{"formula": "CrF3·2H2O", "sg": "P21/c", "xc": "r2SCAN+U+rVV10", "energy above hull [meV/atom]": 0.0, "density [g/cm³]": 2.82}
{"formula": "Sr2LaPaAs4", "sg": "P2/m", "xc": "r2SCAN+rVV10", "energy above hull [meV/atom]": 17, "cohesive energy [eV/atom]": 4.92, "density [g/cm³]": 6.08, "formation energy with spin-orbit coupling [eV/atom]": -1.523}